Calculated properties

We ran DFT-r2SCAN on cubic HfFe4Al (No. 216) and found that its heat of formation is -0.20 eV/atom.
We ran r2SCAN+rVV10 on orthorhombic ordered CrSeCl0.5I0.5 (No. 25) and found that its average volume per atom is 24.4 Å³/atom.
When HgNiPaSe3 (P-1) is calculated with r2SCAN+rVV10, the energy above the ground-state hull is 103 meV/atom, the atomization energy per atom is 4.27 eV/atom, the density ρ is 7.17 g cm⁻³ and the E_form (SOC) is -0.834 eV/atom.
We ran DFT-r2SCAN on BaMg4Pd2 (P42/mnm) and found that its imaginary dielectric function ε2 (interband only) at 0.5 eV is 55, its imaginary dielectric function ε2 (interband only) at 0.75 eV is 39, its imaginary dielectric function ε2 (interband only) at 1 eV is 36, its imaginary dielectric function ε2 (interband only) at 1.25 eV is 30, its imaginary dielectric function ε2 (interband only) at 1.5 eV is 21 and its imaginary dielectric function ε2 (interband only) at 2 eV is 12.
We ran DFT-r2SCAN on orthorhombic SrGa2S4 (No. 70) (geometry: r2SCAN-rVV10) (remark: of the electrons alone, at long wavelengths) and found that its optical refractive index is 2.21 and its refractive index anisotropy (Δn) is 0.218.
We ran DFT-r2SCAN on monoclinic Cd2PbHgSTe3 (No. 6) and found that its average volume per atom is 35.5 Å³/atom.
When monoclinic Sr3La2PuN6 (No. 12) is calculated with DFT-r2SCAN, the valence-band effective DOS at 300 K is 2.9e+19 cm⁻³, the E(VB) − E(VB−1) in the spin channel of the valence-band maximum is 0.63 eV and the ΔE to VB top of opposite spin is 0.72 eV.
When tetragonal ordered MgGe0.5Si0.5As2 (No. 82) is calculated with CAM-B3LYP, the lowest zone-center optical phonon frequency (negative if imaginary) is 95.64 cm⁻¹.
We ran r2SCAN+rVV10 on P212121 GeF2(100) on P42/nmc ZrO2(001) and found that its work per unit area to separate the interface into two free surfaces is 1.13 J m⁻², its shortest film–substrate distance is 1.89 Å and its interface dipole barrier is 0.31 eV.
When monoclinic La4N2Se2S (No. 12) is calculated with DFT-r2SCAN, the mean phonon frequency ⟨ω⟩ for La atoms is 120 cm⁻¹, the mean phonon frequency ⟨ω⟩ for N atoms is 415 cm⁻¹, the mean phonon frequency ⟨ω⟩ for Se atoms is 105 cm⁻¹ and the mean phonon frequency ⟨ω⟩ for S atoms is 223 cm⁻¹.
When hexagonal Ti10Ga3Sb3 (No. 189) is calculated with Eliashberg theory (on r2SCAN's linear response, with PBEsol's spin-orbit correction), the r2SCAN electronic specific heat coefficient γ, including any spin-orbit correction is 26.56 mJ/(mol K²), the superconducting transition temperature from anisotropic Eliashberg theory in r2SCAN, including any correction for spin-orbit coupling is 0.0 K, the λep is 0.31, the superconducting Tc within the isotropic approximation to Eliashberg theory is 0.0 K, the electron–phonon coupling constant times mean square phonon energy (r2SCAN, including any spin–orbit correction) is 136 meV² and the logarithmic average phonon frequency ω_log in r2SCAN, including any spin-orbit correction is 16.8 meV.
When trigonal Cs3NaCa2F9 (No. 164) is calculated with DFT-r2SCAN, the Vzz(Na) is -0.08 ×10²¹ V/m², the asymmetry parameter η of the Na EFG tensor is 0.00, the magnitude of the Na quadrupole coupling constant is 0.195 MHz, the highest Na NQR frequency is 0.097 MHz, the Vzz(Ca) is -0.22 ×10²¹ V/m² and the asymmetry parameter η of the Ca EFG tensor is 0.00.
When the 99Ru Mössbauer spectrum of Ca2Ru5B4 (Fmmm) is calculated with DFT-r2SCAN, the average Mössbauer isomer shift (IS) referenced to ruthenium metal is -0.12 mm/s.
When Rb2PbGeI6 (Fm-3m) is calculated with r2SCAN+rVV10, the highest I NQR frequency is 201 MHz.
When Fm-3m SnTe(110) on P-31m BaSb2O6(10-11) is calculated with r2SCAN+rVV10, the work per unit area to separate the interface into two free surfaces is 0.46 J m⁻², the shortest film–substrate distance is 2.08 Å and the interface dipole barrier is -0.25 eV.
We ran DFT-r2SCAN on tetragonal Ni2PtAu (No. 123) and found that its reflectance at a wavelength of 450 nm is 58 %, its reflectance at a wavelength of 550 nm is 66 %, its reflectance at a wavelength of 633 nm is 70 % and its reflectance at a wavelength of 650 nm is 72 %.
When Sr2ZnBi2 (Cmc21) is calculated with vdW-DF-cx, the average volume per atom is 32.8 Å³/atom.
When monoclinic LiPbSbS3 (No. 11) is calculated with r2SCAN shifted to the HSE06 gap, the refractive index in the long-wavelength limit is 3.27, the electronic dielectric constant is 10.7, the real part of the complex refractive index at 589 nm is 4.07, the long-wavelength birefringence is 0.546, the optical birefringence at 589 nm is 1.223 and the absorption threshold for vertical transitions at α = 1 μm⁻¹ is 1.45 eV.
We ran DFT-r2SCAN on monoclinic LiAc(CO3)2 (No. 15) and found that its shear modulus μ is 35.4 GPa, its Young's modulus E is 94.0 GPa, its negative ratio of transverse to axial strain is 0.33, its density ρ is 4.89 g cm⁻³, its bulk modulus under hydrostatic loading is 88.7 GPa and its A^U is 1.0.
When orthorhombic TiFeAl (No. 63) is calculated with DFT-r2SCAN, the unscreened Drude plasma frequency ħω_p is 3.76 eV, the lowest bare plasma energy over all polarisations is 3.38 eV, the first (lowest) plasmon energy is 17.17 eV, the opaque-surface solar absorptance α_sol is 45 %, the visible light transmission (VLT) through a 10 nm film is 24 % and the bandwidth of hyperbolic dispersion is 0.00 eV.
We ran r2SCAN+rVV10 on hexagonal Sr4OCl6 (No. 186) (remark: without LO-TO splitting) and found that its highest optical phonon frequency at Γ is 393 cm⁻¹.
When orthorhombic TiGaSi (No. 63) is calculated with SevenNet-0 (machine-learned potential), the bulk modulus B is 123 GPa.
We ran DFT-r2SCAN on tetragonal LaMnIn5 (No. 123) and found that its closest Mn–In contact distance is 2.83 Å, its In–In nearest-neighbor distance is 2.99 Å and its closest La–In contact distance is 3.35 Å.
We ran DFT-r2SCAN on rhombohedral La2Rh3Ge (No. 166) and found that its volume-normalised absorption cross-section of a small spherical particle in water over 400–700 nm is 14 μm²/μm³ and its volume-normalised absorption cross-section of a small spherical particle in water over 700–1350 nm is 4.7 μm²/μm³.
We ran r2SCAN+rVV10 shifted to the HSE06 gap on tetragonal ordered Cd0.5Zn0.5Te (No. 122) and found that its theoretical absorption onset relative to the band gap is 0.05 eV, its absorption threshold for vertical transitions at α = 10 μm⁻¹ is 3.04 eV, its direct absorption coefficient at 589 nm is 2.7 per μm and its ideal solar cell efficiency η (thickness L = 0.5 μm, direct absorption) is 23.3 %.
When K2BaHgSb2 (Pmc21) is calculated with r2SCAN+rVV10, the average K Bader charge is 0.73 e, the average Ba Bader charge is 1.29 e, the average Hg Bader charge is -0.31 e and the average Sb Bader charge is -1.22 e.
We ran RPA@r2SCAN on hexagonal Ta4InC2As (No. 187) and found that its heat of formation is -0.57 eV/atom.
When orthorhombic Y5Sb4Se (No. 71) is calculated with r2SCAN+rVV10, the number of 4d electrons per yttrium atom in filled states is 2.0, the yttrium 4d band centre (filled states only, Fermi level at zero) is -3.17 eV, the number of 5s electrons per antimony atom in filled states is 1.5, the antimony 5s band centre (filled states only, Fermi level at zero) is -9.66 eV, the number of 5p electrons per antimony atom in filled states is 3.9 and the antimony 5p band centre (filled states only, Fermi level at zero) is -2.77 eV.
When Cs2Th(SH)2S2 (P-1) is calculated with r2SCAN+rVV10, the effective mass of electrons is 0.90 m₀.
We ran DFT-PBEsol on ZrTi3Ag4 (P4mm) and found that its lowest zone-center optical phonon frequency (negative if imaginary) is 52.12 cm⁻¹, its phonon-limited in-plane resistivity ρab at 300 K is 17.73 μΩ cm, its c-axis electron-phonon resistivity at 300 K is 22.86 μΩ cm and its electron MFP at 300 K is 7.800 nm.
When tetragonal VPd2Cu (No. 139) is calculated with DFT-r2SCAN, the magnetic moment is 0.00 Bohr magnetons per atom.
When tetragonal AgMg2SnSe4 (No. 121) is calculated with r2SCAN+rVV10, the PDOS(EF) of silver 4d orbitals per eV per atom of Ag is 0.056, the PDOS(EF) of tin 5s orbitals per eV per atom of Sn is 0.66, the PDOS(EF) of tin 5p orbitals per eV per atom of Sn is 0.013 and the PDOS(EF) of selenium 4p orbitals per eV per atom of Se is 0.38.